tetragonal LaBiSb₂ [P4/mmm] / r2SCAN+rVV10 / unit cell volume (Z = 1) 116.2 Å³
tetragonal MnTi₄N₅ [P4/nmm] / DFT-r2SCAN / unit cell volume (Z = 2) 190.0 Å³
monoclinic SrLi₂GeS₂Se₂ [C2] / PET-OMat-S (machine-learned potential) / unit cell volume 370.1 Å³ / number of atoms in the cell 16
trigonal AlBN₂ [P3̄m1] / PBE+D3(BJ) / unit cell volume 97.90 Å³ / number of atoms in the cell 8